formula, space group, method, result
C8H3Cl2CuNO4, P2_1/c, r2SCAN+rVV10, "calculated slope of the minimum direct gap vs. ln(V/V0) 1.15 eV; relative change in magnetic moment per unit volumetric strain, (dM/M)/(dV/V) 0.00; bulk modulus 14.6 GPa"
Na2Fe3Cl8, R-3, r2SCAN+U, "calculated slope of the minimum direct gap vs. ln(V/V0) 0.57 eV; relative change in magnetic moment per unit volumetric strain, (dM/M)/(dV/V) 0.00; bulk modulus 28.1 GPa"
V3Mo(PO4)6, P1, r2SCAN+U, "calculated slope of the minimum direct gap vs. ln(V/V0) -0.88 eV; relative change in magnetic moment per unit volumetric strain, (dM/M)/(dV/V) 0.49; bulk modulus 61.6 GPa"
CsGa(SeO3)2, C2/m, r2SCAN meta-GGA, calculated slope of the minimum direct gap vs. ln(V/V0) -4.50 eV; bulk modulus 37.3 GPa